{"formula": "K2VAs2 (potassium vanadium arsenide)", "sg": "Ibam", "case": "at a temperature of 300 K", "xc": "r2SCAN+rVV10", "median speed (heat carriers along the worst direction) [km/s]": 1.2, "median lifetime (heat carriers along the worst direction) [ps]": 5.8}
{"formula": "NaTl2AgI4 (sodium thallium silver iodide)", "sg": "P2/m", "xc": "r2SCAN+rVV10", "formation energy [eV per atom]": -0.8}
{"formula": "Fe-Ru-Rh-Ir compound FeRuRh2Ir4", "sg": "P4/mmm", "xc": "r2SCAN+SOC", "orbital moments (spins along a, Fe) [μB]": 0.083}
{"formula": "KInS (potassium indium sulfide)", "sg": "P21/m", "case": "+2% isotropic strain within the (001) plane", "xc": "DFT (r2SCAN)", "static dielectric constant": 13}
{"formula": "Na2Ge3P3", "sg": "C2/m", "case": "S-for-P substitution (S_P), Wyckoff 4i, x = 0.25, y = 0, z = 0.8, growth conditions giving the defect its lowest formation energy", "xc": "r2SCAN with HSE06 band edges", "remark": "further charges may be stable", "formation energy with Fermi level in mid gap [eV]": 1.10}
{"formula": "Fe3Pd12Zn", "sg": "P4/mmm", "xc": "DFT (r2SCAN)", "field gradient Vzz (Zn) [×10²¹ V/m²]": 0.39, "field gradient's asymmetry (Zn)": 0.00, "quadrupole coupling size (Zn) [MHz]": 1.16, "highest NQR line (Zn) [MHz]": 0.349}
{"formula": "Cs4IrS4 (cesium iridium sulfide)", "sg": "C2/m", "case": "+3% axial strain along [100] at fixed cross-section", "xc": "DFT-PBEsol", "remark": "not the ground state", "net magnetic moment [μB per atom]": 0.3}
{"formula": "Ni-Al compound Ni7Al3", "sg": "C2/m", "xc": "DFT (r2SCAN)", "plasma frequency [eV]": 2.72, "rms Fermi velocity [×10⁵ m/s]": 2.45, "resistivity times mean free path [×10⁻¹⁶ Ω m²]": 18.8, "lowest plasma frequency [eV]": 2.37, "highest plasma frequency [eV]": 3.16, "resistivity times mean free path along best axis [×10⁻¹⁶ Ω m²]": 15.7}
{"formula": "Ta6MoPd", "sg": "I4/mmm", "xc": "DFT (r2SCAN)", "electrons per atom (filled shells, Ta 5d)": 4.0, "band centre from the Fermi level (filled shells, Ta 5d) [eV]": -2.16, "electrons per atom (filled shells, Mo 4d)": 5.5, "band centre from the Fermi level (filled shells, Mo 4d) [eV]": -2.07, "electrons per atom (filled shells, Pd 4d)": 9.0, "band centre from the Fermi level (filled shells, Pd 4d) [eV]": -4.30}
{"formula": "Cs2NaAsBr2Cl4", "sg": "I4/mmm", "xc": "DFT-PBEsol", "mean electronic relative permittivity": 3.568, "long-wavelength refractive index (mean over directions)": 1.889, "birefringence (extraordinary less ordinary index)": 0.080}
{"formula": "YPtAuGa2", "sg": "P4/nmm", "xc": "DFT (r2SCAN)", "field gradient Vzz (Y) [×10²¹ V/m²]": 4.96, "field gradient's asymmetry (Y)": 0.00}
{"formula": "Ga4CO4", "sg": "I-4", "xc": "hybrid DFT (HSE06)", "lowest optical phonon at the zone centre (negative if imaginary) [cm⁻¹]": 160.6}
{"formula": "SrSnN", "sg": "P4/nmm", "xc": "DFT (r2SCAN)", "formation energy [eV per atom]": -0.6}
{"formula": "Ga2Al3BAs6", "sg": "Cm", "xc": "GFN1-xTB (tight binding)", "lowest optical phonon at the zone centre (negative if imaginary) [cm⁻¹]": 33.52}
{"formula": "SrCa2Lu6O12", "sg": "P-6", "xc": "DFT (r2SCAN)", "formation energy [eV per atom]": -3.6}
{"formula": "As2SeS2", "sg": "P21/c", "xc": "r2SCAN+rVV10", "vibrational free energy (50 K) [meV/atom]": 33, "vibrational free energy (100 K) [meV/atom]": 29, "vibrational free energy (200 K) [meV/atom]": 8, "vibrational free energy (298 K) [meV/atom]": -23, "vibrational free energy (600 K) [meV/atom]": -159, "vibrational free energy (1000 K) [meV/atom]": -399}
{"formula": "CsScH2P2O8", "sg": "P21/c", "case": "+4.5% uniaxial deformation along [100]", "xc": "HSEsol+SOC", "calculated band gap [eV]": 6.8}
{"formula": "pyrite-type MgSe2", "xc": "HSE06@PBE", "calculated band gap [eV]": 2.6}
{"formula": "chalcopyrite copper gallium telluride(1 1 0) surface", "sg": "I-42d", "xc": "the study of adsorption in HSE06+D4 (starting from r2SCAN+rVV10's structures)", "adsorption energy of O by HSE06+D4 [eV]": 1.58, "adsorption energy of S by HSE06+D4 [eV]": 0.16, "adsorption energy of O less that of S by HSE06+D4 [eV]": 1.414}
{"formula": "SrCaMnGaO5", "sg": "C2", "xc": "r2SCAN+U and HSE06", "largest longitudinal e [C/m²]": 0.95, "largest longitudinal d [pC/N]": 6.0, "largest shear d [pC/N]": 9.3, "size of hydrostatic d [pC/N]": 1.3, "largest longitudinal g [mV m/N]": 42.4, "largest thickness coupling k2 [%]": 2.8}
{"formula": "Ba3In2Ge2 (barium indium germanide)", "sg": "Immm", "xc": "DFT (r2SCAN)", "resistivity times mean free path along worst axis [×10⁻¹⁶ Ω m²]": 509}
{"formula": "MgCd3S4", "sg": "P-43m", "xc": "a fit to the RPA's screening (on r2SCAN's bands)", "inverse range of the screening [Å⁻¹]": 1.22}
{"formula": "NaHg2GaS4 (sodium mercury gallium sulfide)", "sg": "I-42m", "case": "+0.75% isotropic strain within the (001) plane", "xc": "DFT (LDA)", "hole mass (harmonic mean over directions) [m_e]": 0.316}
{"formula": "Hg2BeTe3 (mercury beryllium telluride)", "sg": "Imm2", "xc": "r2SCAN+rVV10", "density [g/cm³]": 7.32, "energy above competing phases [meV/atom]": 26, "cohesive energy [eV/atom]": 2.38}
{"formula": "Zn2GaPN4", "sg": "I-4", "xc": "DFT-PBEsol", "volume [Å³ per atom]": 11}
{"formula": "SnPt2S4Se2", "sg": "P3m1", "case": "+0.75% isotropic strain within the (0001) plane", "xc": "PET-MAD-S 1.6+D3(BJ) (machine-learned potential)", "energy relative to the unstrained cell [meV/atom]": 1.248, "mean in-plane stress, positive in tension [GPa]": 1.309}
{"formula": "Na3AlSb2 (sodium aluminum antimonide)", "sg": "Ibam", "xc": "hybrid DFT (HSE06)", "calculated least direct gap [eV]": 1.51, "calculated band gap with spin-orbit coupling [eV]": 0.99, "calculated least direct gap with spin-orbit coupling [eV]": 1.40}
{"formula": "Ti2Nb2SeS", "sg": "Imma", "case": "+1.12% shear strain between [010] and [001]", "xc": "r2SCAN+D3(BJ)", "mean distance to the nearest neighbour [Å]": 2.565, "shortest distance from Nb to its first shell of neighbours [Å]": 2.578, "longest distance from Nb to its first shell of neighbours [Å]": 3.325}
{"formula": "NbRuB", "sg": "Pmma", "case": "99Ru Mössbauer spectrum", "xc": "DFT (r2SCAN)", "mean isomer shift against Ru metal [mm/s]": -0.09}
{"formula": "RbLiBeCl4 (rubidium lithium beryllium chloride)", "sg": "P21/m", "xc": "DFT (r2SCAN)", "volume [Å³ per atom]": 23}
{"formula": "La-Fe-Au compound La4FeAu", "sg": "C2/c", "xc": "DFT (r2SCAN)", "magnetisation [T]": 0.041, "spin polarisation at Fermi level [%]": 2}
{"formula": "silicon-I", "case": "native Si interstitial (Si_i)", "xc": "hybrid DFT (HSE06)", "metastable transition level above valence band (+2/+1) [eV]": 0.69, "metastable transition level below conduction band (+2/+1) [eV]": 0.45, "metastable transition level above valence band (+1/0) [eV]": 0.62, "metastable transition level below conduction band (+1/0) [eV]": 0.53}